hexagonal Y3Rh2AgIn3 intermetallic in No. 189 by DFT-r2SCAN => nearest neighbours (Ag–In) 2.81 Å, nearest neighbours (Rh–In) 2.84 Å, nearest neighbours (Y–Rh) 3.01 Å